Calculations on BaLa2Pt9 in R-3m with r²SCAN yield a n(Pt 5d) per atom summed over filled states of 9.0 and an occupied Pt 5d band centre relative to EF of -3.28 eV.
With r²SCAN, we obtain for Ag₄Co in I4/m, no. 87 (remark: doubtful: the result may have an error that comes from the set-up or the analysis) a min. optical phonon freq. at Γ (imag. as negative) of -33.06 cm⁻¹.